Compound & Symmetry & Method & Result \\
\hline
Cs3AsO4 & P63, No. 173 & DFT (PBEsol) & cell volume V 461.9 Å³; number of atoms in the cell 16 \\
NaLiF2 & Fd-3m, No. 227 & DFT (r2SCAN) & cell volume V 641.3 Å³; number of formula units Z 16; volume per atom 10.02 Å³ \\
LiInTe2 & Pna21 & r²SCAN+rVV10 & cell volume V 524.3 Å³; number of atoms in the cell 16 \\
YTiSi & P4/nmm, No. 129 & DFT (PBEsol) & cell volume V (Z = 2) 119.8 Å³ \\
CaMnO3 & R-3, No. 148 & DFT (r2SCAN) & cell volume V (hexagonal axes) 343.8 Å³; number of formula units Z 6 \\
CaYPdAg & F-43m, No. 216 & hybrid DFT (HSE06) & cell volume V (Z = 4) 369.9 Å³ \\
TaAl2 & Fddd, No. 70 & DFT (r2SCAN) & cell volume V 396.7 Å³; number of formula units Z 8 \\
ZrTa2O6 & P21/c, No. 14 & hybrid DFT (HSE06) & cell volume V (36 atoms) 433.1 Å³ \\
Y2Mn4SnSi3 & Amm2 & DFT (PBEsol) & cell volume V (20 atoms) 325.2 Å³ \\
Cu2InGaO4 & P-3m1 & PET-MAD-S 1.6 (machine-learned potential) & cell volume V 98.15 Å³; number of formula units Z 1 \\
PbSi3 & P-4m2, No. 115 & MS-PBEl & cell volume V (Z = 1) 97.85 Å³ \\
Fe3CoAl4 & P4/mmm, No. 123 & DFT (r2SCAN) & cell volume V (8 atoms) 98.00 Å³; volume per atom 12.25 Å³ \\
Ba2Co2O5 & Pmma & r²SCAN+U & cell volume V (18 atoms) 293.4 Å³ \\
Cr5Si & Cmmm & DFT (r2SCAN) & cell volume V 147.2 Å³; number of formula units Z 2 \\
Al2NP & P3m1, No. 156 & DFT (PBEsol) & cell volume V (4 atoms) 59.77 Å³ \\
Ce2Ac3UN6 & C2/m, No. 12 & DFT (r2SCAN) & cell volume V 430.3 Å³; number of formula units Z 2; volume per atom 17.93 Å³ \\